| compound | symmetry | system | functional | remark | result |
|---|---|---|---|---|---|
| bcc Sn | Im-3m | - | r²SCAN | - | plasma energy 11.68 eV; rms band velocity at the Fermi level 15.9 ×10⁵ m/s; bulk resistivity × electron mean free path 5.85 ×10⁻¹⁶ Ω m² |
| sodium silver arsenide Na3Ag3As2 | R-3m, No. 166 | - | PBEsol | - | calculated band gap Eg 0.16 eV |
| Tl3SBr | C2/m, No. 12 | - | r2SCAN+rVV10 | - | Tl 6s PDOS per atom integrated over occupied states 1.8; band center ε_6s − E_VBM of occupied Tl states -5.10 eV; Tl 6p PDOS per atom integrated over occupied states 1.0; S 3p PDOS per atom integrated over occupied states 4.6; band center ε_3p − E_VBM of occupied S states -2.47 eV; Br 4p PDOS per atom integrated over occupied states 5.3 |
| BaF2(111) covered by CuPd(110) | - | - | r2SCAN+rVV10 | this method failed a lab check: a work of adhesion's change between two substrates | reversible work per unit area to separate the interface into two free surfaces 0.64 J m-2; metal–substrate work of adhesion Wa (not exceeding 2σ_metal) 0.64 J m-2; wetting angle θ 132 degrees |
| zirconium titanium oxide Zr2TiO6 | P4_2/mnm, No. 136 | electrons in the conduction band | r2SCAN + spin-orbit coupling | - | Seebeck coefficient at 300 K and a carrier concentration of 1e+18 cm⁻³ -754 μV/K; Seebeck coefficient at 300 K and a carrier concentration of 1e+19 cm⁻³ -555 μV/K; Seebeck coefficient at 300 K and a carrier concentration of 1e+20 cm⁻³ -358 μV/K; Seebeck coefficient at 300 K and a carrier concentration of 1e+21 cm⁻³ -172 μV/K |
| cubic ZnTe(110)/hexagonal MoSe2(0001) | - | - | r2SCAN+rVV10 | - | work per unit area to separate the interface into two free surfaces 0.21 J m-2; shortest nearest-neighbor distance across the interface 3.56 Å; interfacial dipole shift -0.07 eV |
| RaYCuFeO5 | P4mm, No. 99 | - | r2SCAN+U | - | Cu quadrupolar coupling magnitude 40.7 MHz; highest zero-field quadrupole resonance frequency of the Cu nuclei 20.3 MHz; principal EFG component Vzz at the Fe site -0.76 ×10²¹ V/m²; ηQ(Fe) 0.00 |
| palladium chromium oxide PdCr2O6 | Pnnm, No. 58 | - | r2SCAN+U shifted to the HSE06 gap | - | calculated absorption onset energy minus bandgap 0.02 eV; direct optical absorption onset E_onset at 10 μm⁻¹ 2.21 eV; direct absorption coefficient at 589 nm 0.00 per μm; maximum theoretical PV efficiency for a 0.5-micrometer-thick absorber (direct absorption only) 19.4 % |
| Ti5Zn2Ga5 | C2/m | - | r²SCAN | - | principal EFG component Vzz at the Zn site 3.49 ×10²¹ V/m²; ηQ(Zn) 0.26; Zn quadrupolar coupling magnitude 10.3 MHz; highest zero-field quadrupole resonance frequency of the Zn nuclei 3.05 MHz |
| mercury beryllium telluride Hg2BeTe3 | Cmc2_1, No. 36 | - | r2SCAN + spin-orbit coupling | The undoped crystal's own electrons and holes change the coefficient by 10 μV/K or more up to 10¹⁸ per cm³ at 900 K, and the second set's often at heavier doping and lower temperature too. Those values hang on the gap, and on giving electrons and holes the same relaxation time. r2SCAN usually makes a gap too narrow. HSE06 gives these bands a gap of 0.93 eV | intrinsic thermopower at 300 K with a scattering rate proportional to the density of states -966 μV/K; intrinsic thermopower at 600 K with a scattering rate proportional to the density of states -498 μV/K; intrinsic thermopower at 900 K with a scattering rate proportional to the density of states -332 μV/K |
| Sr2Cu4GeP3 | P-4m2 | - | r²SCAN | metallic, and in good metals electrons carry most of the heat | longitudinal sound velocity 5.09 km/s; speed of sound (transverse waves) 2.77 km/s; average sound velocity 3.09 km/s; θ_Debye 357 K; minimal lattice thermal conductivity (k_min) 0.89 W/m-K |
| RhTe–Ge(110) interface | - | - | r²SCAN | - | interfacial energy γ 0.13 J m-2 |
| intermetallic Mg6RhAg3 | P2_1/m, No. 11 | - | r²SCAN | - | PDOS(EF) of rhodium 4d orbitals per eV per atom of Rh 0.45; PDOS(EF) of silver 4d orbitals per eV per atom of Ag 0.028 |
| intermetallic Pt2FeAl | I4/mmm, No. 139 | - | r²SCAN | - | shear modulus μ 86.9 GPa; E-modulus 229 GPa; Poisson coefficient 0.32; mass density 13.9 g/cm³; hydrostatic bulk modulus 213 GPa; universal elastic anisotropy index 0.44 |
| CaSiF6 | R-3, No. 148 | - | r²SCAN | - | average frequency weighted by the Ca partial VDOS 231 cm⁻¹; average frequency weighted by the Si partial VDOS 569 cm⁻¹; average frequency weighted by the F partial VDOS 348 cm⁻¹ |
| glassy Ge0.55Ta0.45O2.225 | - | - | r2SCAN+rVV10 | a learned potential made the glass; this method failed its lab check; its conductivities tend to be low | kAF (T = 300 K) 0.619 W/m-K; α(300 K) 0.291 mm²/s |